ScGaAl$_{2}$N$_{4}$ (P$\bar{4}$2m); PET-MAD-S 1.6 (machine-learned potential); cell volume V 93.09 Å³; number of formula units Z 1
In$_{4}$Se$_{3}$ (Pnnm); PET-MAD-S 1.6 (machine-learned potential); cell volume V 793.6 Å³; number of atoms in the cell 28
Co8Cu (I4/mmm); HSE06 (remark: doubtful: it relaxed to a cell whose proportions differ from the given one's by over 8%); cell volume V 214.4 Å³; number of atoms in the cell 18
Cd$_{3}$Be$_{2}$S$_{5}$ (Imm2); r2SCAN; cell volume V (Z = 2) 407.9 Å³
CaBrCl (Pmn2$_{1}$); PBE; cell volume V (Z = 2) 189.8 Å³
MgYPdAu (F$\bar{4}$3m); r2SCAN; cell volume V (16 atoms) 315.3 Å³; volume per atom 19.71 Å³
Sn$_{4}$C$_{3}$Ge (P3m1); LDA; cell volume V 143.6 Å³; number of formula units Z 1
infinite-layer YNiO$_{2}$; HISS (remark: doubtful); cell volume V (4 atoms) 46.20 Å³
Mg$_{2}$LaCu (F$\bar{4}$3m); LAK; cell volume V (16 atoms) 381.6 Å³
WSe$_{2}$ (R$\bar{3}$m); r²SCAN+rVV10; cell volume V (hexagonal axes) 184.1 Å³; number of formula units Z 3; volume per atom 20.45 Å³
Al3BP2As2 (Pmm2); r2SCAN; cell volume V (8 atoms) 154.3 Å³
K$_{2}$GeBr$_{2}$Cl$_{2}$ (I4/mmm); r²SCAN+rVV10; cell volume V 432.0 Å³; number of atoms in the cell 14
BeIBr (Ima2); PBE+D3(BJ); cell volume V 364.3 Å³; number of atoms in the cell 12
MnCrO3 (P-1); r²SCAN+U; cell volume V 100.2 Å³; number of atoms in the cell 10
In$_{3}$P$_{2}$As (P6$_{3}$mc); PBEsol; cell volume V (12 atoms) 315.3 Å³
Nb2Rh (Fmmm); rev-vdW-DF2; cell volume V (12 atoms) 200.2 Å³; volume per atom 16.69 Å³
vysotskite (PdS); HSE06; cell volume V (16 atoms) 275.5 Å³
InB$_{5}$P$_{6}$ (Amm2); PBE+D3(BJ); cell volume V (Z = 2) 402.8 Å³
zinc-blende AlAs (F$\bar{4}$3m); LAK; cell volume V (8 atoms) 188.3 Å³; volume per atom 23.54 Å³
AgScO2 (R-3m); LDA; cell volume V (hexagonal axes) 142.5 Å³; number of atoms in the cell 12; volume per atom 11.87 Å³
In$_{4}$TeS$_{3}$ (Fmm2); PET-MAD-S 1.6 (machine-learned potential); cell volume V 905.7 Å³; number of atoms in the cell 32
V$_{5}$Mo (C2/m); r2SCAN; cell volume V 163.5 Å³; number of formula units Z 2
Mn$_{3}$CrSe$_{6}$ (R$\bar{3}$); r2SCAN; cell volume V (hexagonal axes, 30 atoms) 632.4 Å³
VAuAl (P6$_{3}$/mmc); HSE12 (remark: not the ground state); cell volume V (6 atoms) 96.83 Å³